First-principles data

Calculations on Pt2ZnGa4 (space group R-3m, No. 166) with r2SCAN meta-GGA yield a nearest neighbours (Pt–Zn) of 2.53 Å and a nearest neighbours (Pt–Ga) of 2.54 Å. Calculations on YZrTaO6 (space group P-31c, No. 163) with r2SCAN meta-GGA yield a volume of 13.3 Å³/atom. With r2SCAN meta-GGA, we obtain for YPtAu2 (space group I4/mmm, No. 139) a density of states within about 0.2 eV of the Fermi level of 0.341 states/eV per atom, a mean Fermi velocity of 6.669 10⁵ m/s, a Drude plasma energy (mean over directions) of 5.034 eV, a Drude plasma energy (in the basal plane) of 5.135 eV, a Drude plasma energy (along c) of 4.826 eV and a resistivity times mean free path, ρλ (mean over directions) of 15.23 10⁻¹⁶ Ω m². With r2SCAN+rVV10, we obtain for SrPdPtBi2 (space group P21/m, No. 11) a resistivity times mean free path along worst axis of 45.7 ×10⁻¹⁶ Ω m². Calculations on interstitial Ba in BaZn2(PO4)2 (space group P21/c) with r2SCAN with HSE06 band edges (remark: further charges may be stable) yield a transition level above valence band (+2/+1) of 4.18 eV and a transition level below conduction band (+2/+1) of 1.93 eV. Calculations on BaTiGe2O7 (space group C2, No. 5) with r2SCAN meta-GGA yield a hole mass (at 13° from [101]) of 1.4 m_e, a hole mass (along b) of 2.3 m_e and a hole mass (at 10° from [10−1]) of 12 m_e. With r2SCAN meta-GGA, we obtain for HfIr3H (space group P4mm) a density of 19.74 g/cm³, a cohesive energy of 6.65 eV/atom and a states at Fermi level of 0.243 per eV per atom. With r2SCAN meta-GGA, we obtain for CdZn3Se4 (space group P-43m, No. 215) (300 K) a cubic forces at classical thermal displacements percent of harmonic of 21, a four phonon percent of heat carrying phonons scattering of 15 and a tunnelling percent of conductivity of 2.